When BaAg2AlS4 (I222) is calculated with DFT-r2SCAN, the average atomic basin volume of silver from Bader analysis is 20.6 Å^3, the average atomic basin volume of barium from Bader analysis is 25.3 Å^3, the average atomic basin volume of aluminum from Bader analysis is 5.1 Å^3 and the average atomic basin volume of sulfur from Bader analysis is 27.9 Å^3.
When ordered Hf0.75Zr0.125Ti0.125 (Amm2) is calculated with DFT-r2SCAN, the average atomic basin volume of hafnium from Bader analysis is 23.3 Å^3, the average atomic basin volume of zirconium from Bader analysis is 19.9 Å^3 and the average atomic basin volume of titanium from Bader analysis is 15.8 Å^3.
When Sc4MoAl3 (I4/mmm) is calculated with DFT-r2SCAN, the average atomic basin volume of scandium from Bader analysis is 12.0 Å^3, the average atomic basin volume of molybdenum from Bader analysis is 28.1 Å^3 and the average atomic basin volume of aluminum from Bader analysis is 25.5 Å^3.
When Li2MgTl (Fm-3m) is calculated with DFT-r2SCAN, the average atomic basin volume of lithium from Bader analysis is 3.8 Å^3, the average atomic basin volume of magnesium from Bader analysis is 14.5 Å^3 and the average atomic basin volume of thallium from Bader analysis is 53.3 Å^3.
When LaMnRuSi2 (I-4m2) is calculated with DFT-r2SCAN, the average atomic basin volume of lanthanum from Bader analysis is 20.6 Å^3, the average atomic basin volume of manganese from Bader analysis is 12.9 Å^3, the average atomic basin volume of ruthenium from Bader analysis is 20.0 Å^3 and the average atomic basin volume of silicon from Bader analysis is 17.7 Å^3.
We ran DFT-r2SCAN on GaSnS2 (I4/mcm) and found that its average atomic basin volume of gallium from Bader analysis is 13.0 Å^3, its average atomic basin volume of tin from Bader analysis is 27.0 Å^3 and its average atomic basin volume of sulfur from Bader analysis is 28.2 Å^3.
We ran r2SCAN+rVV10 on AlBS3 (Cmc2_1) and found that its average atomic basin volume of aluminum from Bader analysis is 4.3 Å^3, its average atomic basin volume of boron from Bader analysis is 4.3 Å^3 and its average atomic basin volume of sulfur from Bader analysis is 24.9 Å^3.
We ran r2SCAN+rVV10 on ZnMn2O8 (P-3) and found that its average atomic basin volume of zinc from Bader analysis is 8.1 Å^3, its average atomic basin volume of manganese from Bader analysis is 7.1 Å^3 and its average atomic basin volume of oxygen from Bader analysis is 14.9 Å^3.
We ran DFT-r2SCAN on Zr2Ti3Ga4 (P2_1/c) and found that its average atomic basin volume of zirconium from Bader analysis is 16.3 Å^3, its average atomic basin volume of titanium from Bader analysis is 12.0 Å^3 and its average atomic basin volume of gallium from Bader analysis is 22.5 Å^3.
We ran DFT-r2SCAN on ordered Sr0.5Ca0.5Pd (Fm-3m) and found that its average atomic basin volume of strontium from Bader analysis is 18.1 Å^3, its average atomic basin volume of calcium from Bader analysis is 14.3 Å^3 and its average atomic basin volume of palladium from Bader analysis is 30.8 Å^3.
When C30H18N6O4S12 (P-1) is calculated with r2SCAN+rVV10, the average atomic basin volume of carbon from Bader analysis is 9.5 Å^3, the average atomic basin volume of hydrogen from Bader analysis is 5.4 Å^3, the average atomic basin volume of oxygen from Bader analysis is 16.9 Å^3, the average atomic basin volume of nitrogen from Bader analysis is 16.6 Å^3 and the average atomic basin volume of sulfur from Bader analysis is 24.2 Å^3.
When ThZrGe2O8 (I-4m2) is calculated with DFT-r2SCAN, the average atomic basin volume of thorium from Bader analysis is 16.2 Å^3, the average atomic basin volume of zirconium from Bader analysis is 10.2 Å^3, the average atomic basin volume of germanium from Bader analysis is 8.1 Å^3 and the average atomic basin volume of oxygen from Bader analysis is 14.3 Å^3.